Simulation summary

We ran DFT-r2SCAN on Y₂Zr₃Ir₂ (space group C2/m) and found that its density of states at the Fermi level with spin-orbit coupling is 0.95 per eV per atom and its cohesive energy including spin-orbit coupling is 6.01 eV atom⁻¹.
When the interface of CaHfO₃ with La₀.₅Y₀.₅Al₀.₂₅Lu₀.₇₅O₃, coherently strained to (001)-oriented La₀.₅Y₀.₅Al₀.₂₅Lu₀.₇₅O₃ is calculated with a dielectric-dependent hybrid+SOC, the Ev(CaHfO₃) - Ev(La₀.₅Y₀.₅Al₀.₂₅Lu₀.₇₅O₃) is -0.974 eV, the calculated band gap Eg of CaHfO₃ is 6.644 eV and the calculated band gap Eg of La₀.₅Y₀.₅Al₀.₂₅Lu₀.₇₅O₃ is 6.295 eV.